## CaBa2NAs [P4/mmm, No. 123]
r2SCAN results
unit cell volume (Z = 1): 142.6 Å³

## RhZr [Pm-3m]
PBEsol results
unit cell volume (2 atoms): 34.52 Å³

## ZrCu2Tl2Te4 [C222, No. 21]
r²SCAN+rVV10 results
unit cell volume: 524.5 Å³
number of formula units Z: 2

## Ni3Cu3InSn [Pmm2]
PBEsol results
unit cell volume (Z = 1): 116.1 Å³

## B4SbAs3 [P-43m, No. 215]
GFN1-xTB (tight binding) results
unit cell volume (Z = 1): 110.7 Å³
volume per atom: 13.83 Å³

## Au2AsPSe8 [P1, No. 1]
PET-OMat-S+D3(BJ) (machine-learned potential) results
unit cell volume: 324.3 Å³
number of atoms in the cell: 12

## CdMgK2Sb2 [P-4m2, No. 115]
r²SCAN+rVV10 results
unit cell volume: 187.7 Å³
number of formula units Z: 1
volume per atom: 31.29 Å³

## HfSiO4 (hafnium silicate) [I41md, No. 109]
PBE results
unit cell volume: 249.9 Å³
number of atoms in the cell: 24

## TiHfAlCuO6 [R3, No. 146]
PBE results
unit cell volume (hexagonal axes): 317.2 Å³
number of formula units Z: 3

## PbAl2ZrO6 [I-42m]
MACE-MPA-0 (machine-learned potential) results
unit cell volume (Z = 2): 215.5 Å³
volume per atom: 10.78 Å³

## Sn2Ge3Se5 [Immm, No. 71]
PBEsol results
unit cell volume: 469.0 Å³
number of formula units Z: 2

## Cd2Hg2ZnS5 [Imm2]
PBEsol results
unit cell volume: 475.1 Å³
number of atoms in the cell: 20
volume per atom: 23.75 Å³

## PbAg2SiSe2Te2 [C2, No. 5]
HSE06 results
unit cell volume (16 atoms): 462.3 Å³

## CuZn3Au12 [Im-3m, No. 229]
r2SCAN results
unit cell volume: 530.1 Å³
number of atoms in the cell: 32

## ZrCo2As2 [I4/mmm]
HSE06 results
unit cell volume: 143.8 Å³
number of atoms in the cell: 10

## Mn2FePb3 [Cmmm]
PBEsol results
unit cell volume (Z = 2): 230.6 Å³